crystal & space group & case & method & remark & result \\
\hline
a-Zn$_{29.2}$Ge$_{6.2}$W$_{5.8}$O$_{58.8}$ & - & - & r2SCAN+rVV10 & a learned potential made the glass & high-frequency dielectric constant 3.86; ε$_s$ 13.1 \\
MoCoF$_6$ & R$\bar{3}$ & - & r2SCAN+U & - & number of electrons in occupied 3d states per Co atom 7.1; mean energy of the filled cobalt 3d states measured from the valence band edge -2.62 eV; number of electrons in occupied 4d states per Mo atom 3.4; mean energy of the filled molybdenum 4d states measured from the valence band edge -4.01 eV; number of electrons in occupied 2p states per F atom 5.6; mean energy of the filled fluorine 2p states measured from the valence band edge -4.62 eV \\
molybdenum(VI) oxide & P$\bar{1}$ & - & r2SCAN shifted to the HSE06 gap & - & optical absorption edge at 1 μm⁻¹ (direct transitions only) 3.40 eV; computed absorption edge offset above E$_g$ 0.49 eV; optical absorption edge at 10 μm⁻¹ (direct transitions only) 3.87 eV; α$_{dir}$(589 nm) 0.00 per μm; maximum theoretical PV efficiency for a 0.5-micrometer-thick absorber (direct absorption only) 1.9 % \\
a-Si$_{21.1}$Y$_{12.2}$Al$_{2.5}$O$_{64.2}$ & - & - & DFT (r2SCAN) & a learned potential made the glass & formation energy -3.230 eV/atom \\
MgCu3Zn2 & P63/mmc & - & DFT (r2SCAN) & - & stiffness coefficient c$_{11}$ 189 GPa; stiffness coefficient c$_{12}$ 98.2 GPa; stiffness coefficient c$_{13}$ 58.5 GPa; stiffness coefficient c$_{33}$ 132 GPa; stiffness coefficient c$_{44}$ 45.3 GPa \\
ordered In$_{0.875}$Al$_{0.125}$Sb & F$\bar{4}$3m & electron carriers & HSE06 with spin–orbit coupling & - & Seebeck coefficient S at T = 600 K and doping concentration 1e+18 cm⁻³ -174 μV/K; Seebeck coefficient S at T = 600 K and doping concentration 1e+19 cm⁻³ -74 μV/K \\
Au$_2$Ta$_4$CN & P$\bar{3}$m1 & - & DFT (r2SCAN) & - & imaginary dielectric function ε$_2$ (interband only) at 0.5 eV 56; imaginary dielectric function ε$_2$ (interband only) at 0.75 eV 29; imaginary dielectric function ε$_2$ (interband only) at 1 eV 20; imaginary dielectric function ε$_2$ (interband only) at 1.25 eV 22; imaginary dielectric function ε$_2$ (interband only) at 1.5 eV 25; imaginary dielectric function ε$_2$ (interband only) at 2 eV 22 \\
Al$_2$Cs$_3$Sb$_3$ & P2$_1$/m & point defect H$_{i}$ & r2SCAN+rVV10 with HSE06 band edges & - & (+/-) CTL above the VBM 0.71 eV; (+/-) CTL below the CBM 0.55 eV \\
RhF3 & Cmc21 & - & DFT (r2SCAN) & - & number of electrons in occupied 4d states per Rh atom 7.0; mean energy of the filled rhodium 4d states measured from the valence band edge -2.25 eV; number of electrons in occupied 2p states per F atom 5.5; mean energy of the filled fluorine 2p states measured from the valence band edge -4.92 eV \\
chalcostibite-type copper antimony diselenide & - & point defect Sn$_{Sb}$ & r2SCAN+rVV10 with HSE06 band edges & - & (0/-) CTL above the VBM 0.03 eV; (0/-) CTL below the CBM 1.18 eV \\
PaCuBaS$_4$ & P2$_1$/m & - & DFT (r2SCAN) & - & E$_{hull}$ 0.0 meV per atom; energy of cohesion 5.16 eV/atom; crystallographic density D$_x$ 5.72 g/cc; formation energy per atom including spin-orbit coupling -1.719 eV/atom \\
TiLuO$_3$ & Cc & - & r2SCAN+U & - & net magnetization 0.00 μB/atom \\
BeCdSe$_2$ & Pmn2$_1$ & - & hybrid DFT (HSE06) & - & computed direct gap E$_g$^dir 2.40 eV; computed band gap with SOC 2.35 eV \\
CeNiF6 & Fm-3m & - & r2SCAN+U & - & effective density of states for holes at T = 300 K 1.9e+21 cm^-3; ΔE to next VB (same spin) 0.00 eV; energy separation between the spin-up and spin-down valence-band maxima 0.17 eV \\
TiMo5IrAg & Pmm2 & point defect Pt(Ag), on 1 of 4 sublattice sites & MS0 & doubtful: it includes the strain energy of another functional's geometry & substitutional energy -2.25 eV \\
GaBeBO$_4$ & R$\bar{3}$ & - & r2SCAN, at 300 K with vibrations & - & vibrationally corrected r²SCAN volume at 300 K 8.94 A^3/atom \\
Cu$_3$Y & Pmmn & - & DFT (r2SCAN) & - & average volume per atom 16.5 A^3/atom \\
RhNi$_2$Mg$_3$La$_3$ & P$\bar{6}$2m & (10$\bar{1}$0) surface plane, treated as non-magnetic & DFT (r2SCAN) & - & surface energy 0.94 J/m^2 \\
Al$_3$AsSb$_2$ & P6$_3$mc & - & DFT (r2SCAN) & - & electron effective mass 0.14 m0 \\
NbTaCAs & P6$_3$mc & - & DFT (r2SCAN) & - & mean density of states in a window of roughly ±0.4 eV centred on E$_F$ 0.320 states/eV per atom \\
Ta4NbMo5 & P4/mmm & - & DFT (r2SCAN) & - & number of electrons in occupied 5d states per Ta atom 3.9; Ta 5d-band center vs. E$_F$ (occupied states) -2.06 eV; number of electrons in occupied 4d states per Nb atom 4.2; Nb 4d-band center vs. E$_F$ (occupied states) -2.04 eV; number of electrons in occupied 4d states per Mo atom 5.3; Mo 4d-band center vs. E$_F$ (occupied states) -1.98 eV \\
Th$_2$BaS$_5$ & P2$_1$/c & - & r2SCAN+rVV10 & - & Bader partial charge averaged over Ba sites 1.48 e; Bader partial charge averaged over Th sites 2.38 e; Bader partial charge averaged over S sites -1.25 e \\
chalcopyrite BeGeAs$_2$ & - & - & HSE06+D3 & - & computed direct gap E$_g$^dir 1.59 eV; computed band gap with SOC 1.10 eV; crystallographic density D$_x$ 5.08 g/cc; formation energy ΔE$_{cp}$ relative to the most competing phases -64 meV per atom \\
InCu$_8$Mg$_3$ & R3m & - & DFT (r2SCAN) & - & reflectivity for light of wavelength 450 nm 62 %; reflectivity for light of wavelength 550 nm 69 %; reflectivity for light of wavelength 633 nm 69 %; reflectivity for light of wavelength 650 nm 68 % \\